Calculated properties

Q: What does DFT (r2SCAN) give for YMoN3 (space group P21/m)?
A: The static dielectric constant is 20.1.

Task: estimate the DFT (PBEsol) result for Na2CuPS4 (space group I-42m).
Answer: static dielectric constant 7.8

Task: estimate the DFT (r2SCAN) result for Ag3RhF6 (space group C2/m).
Answer: static dielectric constant 8.8

Q: What does DFT (r2SCAN) give for AlTaO4 (space group Cmmm)?
A: The static dielectric constant is 43.3.

Q: What does DFT (r2SCAN) give for K2HfTeO6 (space group Fm-3m) (+2.4% uniaxial strain along [001]) (remark: doubtful: two programs disagree under PBEsol)?
A: The static dielectric constant is 18.5.

Task: estimate the DFT (r2SCAN) result for Ag2BO2F (space group Cmcm) (remark: has imaginary modes).
Answer: static dielectric constant 7.5

Task: estimate the r2SCAN+U and HSE06 result for MgFeF6 (space group P-1).
Answer: static dielectric constant 6.4

Task: estimate the DFT (PBEsol) result for MgInAlTe4 (space group I-4).
Answer: static dielectric constant 11.1

Q: What does DFT (r2SCAN) give for LiSbO3 (space group Pnna)?
A: The static dielectric constant is 12.1.

Task: estimate the DFT (PBEsol) result for CdZnSnSe4 (space group I-4) (-1% biaxial strain in the (001) plane) (remark: doubtful).
Answer: static dielectric constant 12.1

Q: What does DFT (PBEsol) give for α-PbO2-type SnO2 (space group Pbcn) (+3.6% shear strain between [010] and [100]) (remark: doubtful)?
A: The static dielectric constant is 13.2.
Measurements on unstrained SnO2 (P42/mnm) find a static permittivity of 9 (ceramic).

Task: estimate the DFT (r2SCAN) result for La4O4TeS (space group Cmmm).
Answer: static dielectric constant 39.3